Computed values

r²SCAN+rVV10 gives orthorhombic Mo1 Rb1 S4 Tl1 (Cmcm) an E_hull of 84 meV/atom, a cohesive energy Ec of 3.87 eV per atom, a crystallographic density Dx of 3.97 g/cm³ and a ΔHf (incl. SOC) of -0.775 eV per atom.

r²SCAN+rVV10 predicts that orthorhombic Er1 Rb1 Te3 Zn1 (Cmcm) (remark: 4f levels left out) has an E_hull of 0.0 meV/atom, a crystallographic density Dx of 5.83 g/cm³ and a ΔHf (incl. SOC) of -1.258 eV per atom.

r2SCAN predicts that hexagonal O7 P2 Si1 (P63/m) has an E_hull of 6 meV/atom, a cohesive energy Ec of 5.63 eV per atom and a crystallographic density Dx of 2.89 g/cm³. Experimentally, O7 P2 Si1 (AIII, monoclinic, P21/c) has a density of 3.046 g/cm³ (single crystal, X-ray density, X-ray diffraction).

r²SCAN+rVV10 predicts that monoclinic Cs2 Hg1 I4 Sn1 (C2/m) has an E_hull of 80 meV/atom, a cohesive energy Ec of 2.49 eV per atom, a crystallographic density Dx of 5.14 g/cm³ and a ΔHf (incl. SOC) of -1.016 eV per atom.

r²SCAN+rVV10 gives monoclinic In1 S1 Sb1 (Cm) an E_hull of 70 meV/atom, a cohesive energy Ec of 3.26 eV per atom, a crystallographic density Dx of 5.36 g/cm³ and a ΔHf (incl. SOC) of -0.419 eV per atom.

r2SCAN gives tetragonal Ca1 Cs1 F2 H1 (P4/mmm) an E_hull of 3 meV/atom, a cohesive energy Ec of 4.03 eV per atom and a crystallographic density Dx of 3.77 g/cm³.

r2SCAN gives BiSb3O9 (P21/m) an E_hull of 2 meV/atom, a cohesive energy Ec of 4.19 eV per atom, a crystallographic density Dx of 7.22 g/cm³ and a ΔHf (incl. SOC) of -1.408 eV per atom.

r²SCAN+rVV10 gives triclinic Al1 H1 Te1 (P1) an E_hull of 48 meV/atom, a cohesive energy Ec of 3.14 eV per atom, a crystallographic density Dx of 3.29 g/cm³ and a ΔHf (incl. SOC) of -0.273 eV per atom.

r²SCAN+rVV10 gives monoclinic Ag1 Cl6 Nb1 (C2/m) an E_hull of 36 meV/atom, a cohesive energy Ec of 3.54 eV per atom and a crystallographic density Dx of 3.43 g/cm³.

r²SCAN+U+rVV10 gives triclinic Cl8 Mn1 Na2 Tl1 (P-1) an E_hull of 25 meV/atom, a crystallographic density Dx of 3.28 g/cm³ and a ΔHf (incl. SOC) of -1.368 eV per atom.

r²SCAN+rVV10 gives triclinic C10H18MgN12O6 (P-1) an E_hull of 205 meV/atom, a cohesive energy Ec of 4.56 eV per atom and a crystallographic density Dx of 1.70 g/cm³.

r2SCAN predicts that rhombohedral In1 Mg2 Nb1 O6 (R3) has an E_hull of 26 meV/atom, a cohesive energy Ec of 5.62 eV per atom and a crystallographic density Dx of 5.22 g/cm³.

r²SCAN+rVV10 gives monoclinic C15H22O2 (P21) an E_hull of 118 meV/atom, a cohesive energy Ec of 4.62 eV per atom and a crystallographic density Dx of 1.25 g/cm³.

r²SCAN+U predicts that trigonal Cr4 O9 V2 (P-3c1) has an E_hull of 8 meV/atom and a crystallographic density Dx of 5.09 g/cm³.

r2SCAN gives hexagonal Be1 La3 S7 V1 (P63) an E_hull of 27 meV/atom, a cohesive energy Ec of 5.42 eV per atom and a crystallographic density Dx of 4.33 g/cm³.

r2SCAN gives CuGaTeS (I212121) an E_hull of 66 meV/atom, a cohesive energy Ec of 3.45 eV per atom, a crystallographic density Dx of 5.35 g/cm³ and a ΔHf (incl. SOC) of -0.458 eV per atom.